When LiZn2AlSe4 [I-42m] is calculated with DFT-r2SCAN, the rigidity modulus is 25 GPa and the modulus of elasticity in tension is 65 GPa.

When CoIn4 [Im-3m] is calculated with DFT-r2SCAN, the rigidity modulus is 31 GPa and the modulus of elasticity in tension is 79 GPa.

When HfZr2N4 [Pnma] is calculated with DFT-r2SCAN, the rigidity modulus is 101 GPa and the modulus of elasticity in tension is 262 GPa.

We ran r²SCAN+U on Mn2O3 [Pbcn] and found that its rigidity modulus is 85 GPa and its modulus of elasticity in tension is 217 GPa.

When La4Rh3Pt [Pmm2] is calculated with DFT-r2SCAN, the rigidity modulus is 20.5 GPa, the modulus of elasticity in tension is 56.7 GPa, the Poisson's ratio ν is 0.39, the ρ is 9.15 g/cm^3, the bulk modulus under hydrostatic loading is 82.1 GPa and the universal anisotropy index A^U is 0.80.

When BaAuZn2Ge [I4mm] is calculated with DFT-r2SCAN, the rigidity modulus is 30.7 GPa, the modulus of elasticity in tension is 79.4 GPa, the Poisson's ratio ν is 0.29, the ρ is 8.10 g/cm^3, the bulk modulus under hydrostatic loading is 64.1 GPa and the universal anisotropy index A^U is 0.62.

When SrAlGe [P-6m2] is calculated with r²SCAN+rVV10, the rigidity modulus is 41 GPa and the modulus of elasticity in tension is 97 GPa.

When Cu10Sb3 [P6_3/m] is calculated with DFT-r2SCAN, the rigidity modulus is 36.1 GPa, the modulus of elasticity in tension is 98.0 GPa, the Poisson's ratio ν is 0.36, the ρ is 9.00 g/cm^3, the bulk modulus under hydrostatic loading is 113 GPa and the universal anisotropy index A^U is 0.53.

We ran DFT-r2SCAN on Bi2Ge3O9 [P6_3/m] and found that its rigidity modulus is 35 GPa and its modulus of elasticity in tension is 85 GPa.

We ran r²SCAN+D4 on SbP [R3m] and found that its rigidity modulus is 39 GPa and its modulus of elasticity in tension is 92 GPa.

When SrPd3Hf4O12 [Im-3] is calculated with DFT-r2SCAN, the rigidity modulus is 99.8 GPa, the modulus of elasticity in tension is 260 GPa, the Poisson's ratio ν is 0.30, the ρ is 9.02 g/cm^3, the bulk modulus under hydrostatic loading is 217 GPa and the universal anisotropy index A^U is 0.16.

When Ca2AlTiSi2O9F [P1] is calculated with DFT-r2SCAN, the rigidity modulus is 74.9 GPa, the modulus of elasticity in tension is 189 GPa, the Poisson's ratio ν is 0.26, the ρ is 3.47 g/cm^3, the bulk modulus under hydrostatic loading is 127 GPa and the universal anisotropy index A^U is 1.1.

When Ca4RhAu [C2/c] is calculated with DFT-r2SCAN, the rigidity modulus is 15.4 GPa, the modulus of elasticity in tension is 40.2 GPa, the Poisson's ratio ν is 0.31, the ρ is 4.50 g/cm^3, the bulk modulus under hydrostatic loading is 34.7 GPa and the universal anisotropy index A^U is 1.3.

When YSc2PtAu2In3 [Amm2] is calculated with DFT-r2SCAN, the rigidity modulus is 42.8 GPa, the modulus of elasticity in tension is 113 GPa, the Poisson's ratio ν is 0.32, the ρ is 9.82 g/cm^3, the bulk modulus under hydrostatic loading is 102 GPa and the universal anisotropy index A^U is 1.7.

When Pd5GaP [P4/mmm] is calculated with DFT-r2SCAN, the rigidity modulus is 67.9 GPa, the modulus of elasticity in tension is 181 GPa, the Poisson's ratio ν is 0.33, the ρ is 10.2 g/cm^3, the bulk modulus under hydrostatic loading is 181 GPa and the universal anisotropy index A^U is 0.54.

When CoAsO4 [I4_1md] is calculated with r²SCAN+U, the rigidity modulus is 126 GPa, the modulus of elasticity in tension is 323 GPa, the Poisson's ratio ν is 0.28, the ρ is 6.12 g/cm^3, the bulk modulus under hydrostatic loading is 241 GPa and the universal anisotropy index A^U is 4.9.

We ran DFT-r2SCAN on LaMg2AuGa [I4mm] and found that its rigidity modulus is 23.6 GPa, its modulus of elasticity in tension is 63.1 GPa, its Poisson's ratio ν is 0.34, its ρ is 6.55 g/cm^3, its bulk modulus under hydrostatic loading is 65.0 GPa and its universal anisotropy index A^U is 0.54.

We ran DFT-r2SCAN on ScAl3Ge3 [R-3] and found that its rigidity modulus is 43.8 GPa, its modulus of elasticity in tension is 108 GPa, its Poisson's ratio ν is 0.24, its ρ is 3.99 g/cm^3, its bulk modulus under hydrostatic loading is 67.8 GPa and its universal anisotropy index A^U is 0.22.

When Ba2AuBi [Fm-3m] is calculated with r²SCAN+rVV10, the rigidity modulus is 17 GPa and the modulus of elasticity in tension is 45 GPa.

We ran DFT-r2SCAN on Ga2SeS2 [Cc] and found that its rigidity modulus is 26.0 GPa, its modulus of elasticity in tension is 63.1 GPa, its Poisson's ratio ν is 0.21, its ρ is 4.07 g/cm^3, its bulk modulus under hydrostatic loading is 35.5 GPa and its universal anisotropy index A^U is 0.46.

We ran r²SCAN+rVV10 on MnFePo2 [Pccm] and found that its rigidity modulus is 13 GPa and its modulus of elasticity in tension is 33 GPa.

We ran DFT-r2SCAN on Zr2Fe2Co15 [R-3m] and found that its rigidity modulus is 77 GPa and its modulus of elasticity in tension is 203 GPa.

When Au2HfAl [Fm-3m] is calculated with DFT-r2SCAN, the rigidity modulus is 23 GPa and the modulus of elasticity in tension is 66 GPa.

When TiNbO4 [Cmmm] is calculated with DFT-r2SCAN, the rigidity modulus is 101 GPa and the modulus of elasticity in tension is 264 GPa.